{"compound": "Co₃Cu₂In", "space_group": "C2/m", "method": "PBEsol+DMFT", "γ_el [mJ/(mol K²)]": 106.92}